When intermetallic Zn4Ga2Al in R-3m, no. 166 is calculated with r²SCAN, the ε′(633 nm) is -49 and the ε2 at 633 nm is 27. When intermetallic Hf2RuRh in Fm-3m, no. 225 is calculated with r²SCAN, the ε′(633 nm) is 0.83 and the ε2 at 633 nm is 13. We ran r²SCAN on Ba2MgZn3Al4 in P-4m2 and found that its ε′(633 nm) is -4.0 and its ε2 at 633 nm is 23. We ran r2SCAN+rVV10 on BaSnSb2 (barium tin antimonide) in I4/mcm, no. 140 and found that its ε′(633 nm) is 18 and its ε2 at 633 nm is 18. When intermetallic HfNi3 in R-3m, no. 166 is calculated with r²SCAN, the ε′(633 nm) is 10 and the ε2 at 633 nm is 34. When intermetallic SrAgZn in C2/m, no. 12 is calculated with r²SCAN, the ε′(633 nm) is -8.9 and the ε2 at 633 nm is 16. We ran r²SCAN on intermetallic ScSn3 in Cmcm, no. 63 and found that its ε′(633 nm) is -12 and its ε2 at 633 nm is 30. We ran r²SCAN on intermetallic SrMg3Zn2 in C2/m, no. 12 and found that its ε′(633 nm) is -14 and its ε2 at 633 nm is 15. When Ca2Ir12Si7 in P-6 is calculated with r²SCAN, the ε′(633 nm) is 3.8 and the ε2 at 633 nm is 21. When intermetallic Y2IrAg in P4/mmm, no. 123 is calculated with r²SCAN, the ε′(633 nm) is -3.0 and the ε2 at 633 nm is 8.1. We ran r²SCAN on AgNbS3 (silver niobium sulfide) in Cmcm, no. 63 and found that its ε′(633 nm) is 15 and its ε2 at 633 nm is 7.0. When intermetallic AcScZn2Al2 in P-3m1, no. 164 is calculated with r²SCAN, the ε′(633 nm) is 1.6 and the ε2 at 633 nm is 22.